Computed values

formula & space group & theory & remark & E$_{mix}$ (ref. CoPt$_3$Ni$_4$ and CoPt$_3$Cu$_4$, both Imm2) [meV/atom] \\
\hline
Co$_2$Pt$_6$Cu$_5$Ni$_3$ & C2 & r2SCAN & doubtful: the cell and its end members may not have kept one structure & 22.42 \\